Computed values

We ran r2SCAN on LaFe4Zn8 in I4/mmm and found that its plasma frequency is 2.58 eV, its rms electron group velocity at EF is 2.75 ×10⁵ m/s, its figure of merit ρ0λ is 22.4 ×10⁻¹⁶ Ω m², its minimum plasma energy ħω_p is 2.37 eV, its max. plasma freq. is 2.68 eV and its resistivity–mean free path product along the best axis is 21.4 ×10⁻¹⁶ Ω m². When Hg4Rb3F12 in Im-3 is calculated with r2SCAN, the plasma frequency is 1.92 eV, the rms electron group velocity at EF is 3.09 ×10⁵ m/s and the figure of merit ρ0λ is 41.7 ×10⁻¹⁶ Ω m².